First-principles data

[HSEsol] gallium(III) arsenate (GaAsO4) (I-4): conventional cell volume (Z = 2) = 196.3 Å³
[r²SCAN+rVV10] K2LiSrCl5 (Cmc21): unit cell volume = 959.0 Å³, number of atoms in the cell = 36